Computed values

- HfZr₂Se₆ (R3̄), two-dimensional structure, 2 layers: PBE+D3(BJ) cleavage energy 0.5 J/m2
- Bi₂Te₃ (R3̄m), two-dimensional structure, 2 layers: PET-OMAD-S+D3(BJ) (machine-learned potential) cleavage energy 0.7 J/m2
- PtS₂ (P3̄m1), two-dimensional structure, 3 layers: r2SCAN+rVV10 (remark: doubtful: it includes the strain energy of another functional's geometry) cleavage energy 0.3 J/m2
- MoSeTe (P6₃mc), two-dimensional structure, 1 layer: PBE+D3(BJ) cleavage energy 0.6 J/m2
- MoSSe (P3̄m1), two-dimensional structure, 4 layers: optB88-vdW cleavage energy 0.5 J/m2
- PbSnO₂ (P4mm), two-dimensional structure, 2 layers: rev-vdW-DF2 cleavage energy 0.6 J/m2
- rhombohedral BN, two-dimensional structure, 4 layers: LDA cleavage energy 0.3 J/m2
- SnSSe (P6₃mc), two-dimensional structure, 2 layers: PET-OMat-S+D3(BJ) (machine-learned potential) cleavage energy 0.4 J/m2
- B4N3P (R-3m), sheet, 3 layers: r2SCAN+D3(BJ) cleavage energy 0.3 J/m2
- SbGaSe₂Te (R3m), two-dimensional structure, 1 layer: PBE+D3(BJ) cleavage energy 0.5 J/m2
- Hg₂PBr (R3m), two-dimensional structure, 2 layers: PBE+D4 cleavage energy 0.3 J/m2
- ScSbSeTe₂ (R3m), two-dimensional structure, 2 layers: PBE+D3(BJ) cleavage energy 0.7 J/m2
- 1T-HfS2 (P-3m1), sheet, 1 layer: PET-OMAD-S+D3(BJ) (machine-learned potential) cleavage energy 0.6 J/m2
- rhombohedral graphite (C) (R-3m), sheet, 4 layers: LDA cleavage energy 0.1 J/m2
- tetragonal SnO, two-dimensional structure, 1 layer: PBE+D3(BJ) cleavage energy 0.5 J/m2
- ZrSnSe₄ (P2/m), two-dimensional structure, 2 layers: LDA cleavage energy 0.2 J/m2
- As₂Te₃ (C2/m), two-dimensional structure, 1 layer: PET-OMat-S+D3(BJ) (machine-learned potential) cleavage energy 0.5 J/m2
- In₂TeSe (Pmn2₁), two-dimensional structure, 1 layer: MACE-MPA-0+D3(BJ) (machine-learned potential) cleavage energy 0.3 J/m2
- Ti₂N₂ClBr (Pmm2), two-dimensional structure, 2 layers: PBE+D3(BJ) cleavage energy 0.3 J/m2
- GaS (R3m), two-dimensional structure, 3 layers: PET-MAD-S 1.6+D3(BJ) (machine-learned potential) cleavage energy 0.3 J/m2
- β-ZrNCl, two-dimensional structure, 1 layer: rev-vdW-DF2 cleavage energy 0.2 J/m2
- BiSbSeTe2 (R3m), sheet, 1 layer: PET-OMat-S+D3(BJ) (machine-learned potential) cleavage energy 0.4 J/m2
- TiSSe (P3̄m1), two-dimensional structure, 4 layers: LDA (remark: doubtful: it includes the strain energy of another functional's geometry) cleavage energy 0.3 J/m2
- rhombohedral BiI₃, two-dimensional structure, 3 layers: PBE+D3(BJ) cleavage energy 0.2 J/m2